Formula  Space group  Functional  Result
Ti2AlGe3  #38  r2SCAN meta-GGA  unscreened plasma energy of free electrons 3.18 eV; least unscreened plasma energy over polarisations 2.46 eV; lowest plasmon 18.22 eV; sunlight absorbed by an opaque piece 46 %; daylight through a 10 nm film 19 %; width of hyperbolic range 0.00 eV
Mg2Pd3Si  #166  r2SCAN meta-GGA  unscreened plasma energy of free electrons 3.49 eV; least unscreened plasma energy over polarisations 2.58 eV; lowest plasmon 13.15 eV; plasmonic quality −ε1/ε2 at 633 nm 0.69; sunlight absorbed by an opaque piece 36 %; daylight through a 10 nm film 30 %
ScIrZnGa  #216  r2SCAN meta-GGA  unscreened plasma energy of free electrons 5.19 eV; lowest plasmon 18.11 eV; sunlight absorbed by an opaque piece 49 %; daylight through a 10 nm film 29 %; mean interband ε2 from 800 to 2500 nm 14
MgTiB4  P6/mmm  r2SCAN meta-GGA  unscreened plasma energy of free electrons 4.49 eV; least unscreened plasma energy over polarisations 4.29 eV; lowest plasmon 20.59 eV; sunlight absorbed by an opaque piece 51 %; daylight through a 10 nm film 37 %; width of hyperbolic range 0.00 eV
LiSc2MgHg4  #166  r2SCAN meta-GGA  unscreened plasma energy of free electrons 5.13 eV; least unscreened plasma energy over polarisations 5.01 eV; lowest plasmon 8.73 eV; plasmonic quality −ε1/ε2 at 633 nm 0.11; sunlight absorbed by an opaque piece 38 %; daylight through a 10 nm film 32 %
SrAuBi2  Cmcm  r²SCAN+rVV10  unscreened plasma energy of free electrons 2.83 eV; least unscreened plasma energy over polarisations 1.73 eV; lowest plasmon 11.88 eV; sunlight absorbed by an opaque piece 44 %; daylight through a 10 nm film 24 %; width of hyperbolic range 0.00 eV
UPuFeIr  F-43m  r2SCAN meta-GGA  unscreened plasma energy of free electrons 3.17 eV; lowest plasmon 14.78 eV; plasmonic quality −ε1/ε2 at 633 nm 0.06; sunlight absorbed by an opaque piece 35 %; daylight through a 10 nm film 10 %; mean interband ε2 from 800 to 2500 nm 52
Y2IrZnC  #123  r2SCAN meta-GGA  unscreened plasma energy of free electrons 4.13 eV; least unscreened plasma energy over polarisations 3.89 eV; lowest plasmon 4.94 eV; width of clear window above plasmon 0.00 eV; plasmonic quality −ε1/ε2 at 633 nm 0.01; sunlight absorbed by an opaque piece 47 %
Sr3In8Ga3  #71  r2SCAN meta-GGA  unscreened plasma energy of free electrons 4.35 eV; least unscreened plasma energy over polarisations 4.17 eV; lowest plasmon 11.35 eV; plasmonic quality −ε1/ε2 at 633 nm 0.23; sunlight absorbed by an opaque piece 31 %; daylight through a 10 nm film 16 %
MgRu2Sn  Fm-3m  r2SCAN meta-GGA  unscreened plasma energy of free electrons 6.52 eV; lowest plasmon 17.94 eV; sunlight absorbed by an opaque piece 40 %; daylight through a 10 nm film 35 %; mean interband ε2 from 800 to 2500 nm 4.9
YFe2C2  #70  r2SCAN meta-GGA  unscreened plasma energy of free electrons 3.15 eV; least unscreened plasma energy over polarisations 2.48 eV; lowest plasmon 11.69 eV; sunlight absorbed by an opaque piece 47 %; daylight through a 10 nm film 24 %; width of hyperbolic range 0.00 eV
Y2RuSn2  #72  r2SCAN meta-GGA  unscreened plasma energy of free electrons 2.48 eV; least unscreened plasma energy over polarisations 2.00 eV; lowest plasmon 13.71 eV; sunlight absorbed by an opaque piece 48 %; daylight through a 10 nm film 32 %; width of hyperbolic range 0.00 eV
Mg8Al  #139  r2SCAN meta-GGA  unscreened plasma energy of free electrons 6.99 eV; least unscreened plasma energy over polarisations 6.92 eV; lowest plasmon 11.40 eV; plasmonic quality −ε1/ε2 at 633 nm 2.9; sunlight absorbed by an opaque piece 11 %; daylight through a 10 nm film 21 %
HfZr2NiAg2Al3  Amm2  r2SCAN meta-GGA  unscreened plasma energy of free electrons 2.24 eV; least unscreened plasma energy over polarisations 1.55 eV; lowest plasmon 14.96 eV; sunlight absorbed by an opaque piece 43 %; daylight through a 10 nm film 24 %; width of hyperbolic range 0.00 eV
LaMg9Ag3  #12  r2SCAN meta-GGA  unscreened plasma energy of free electrons 3.98 eV; least unscreened plasma energy over polarisations 3.63 eV; lowest plasmon 10.05 eV; plasmonic quality −ε1/ε2 at 633 nm 0.90; sunlight absorbed by an opaque piece 27 %; daylight through a 10 nm film 27 %
Pt6Ga8Ge  #148  r2SCAN meta-GGA  unscreened plasma energy of free electrons 4.61 eV; least unscreened plasma energy over polarisations 3.18 eV; lowest plasmon 15.15 eV; sunlight absorbed by an opaque piece 42 %; daylight through a 10 nm film 18 %; width of hyperbolic range 0.00 eV